| Compound | Space group | System | Functional | Surface energy [J/m²] |
|---|---|---|---|---|
| NH₄AlF₄ (ammonium tetrafluoroaluminate) | P4₂/mbc | (1 0 0) surface plane, top layer F, then H | r2SCAN+rVV10 | 0.68 |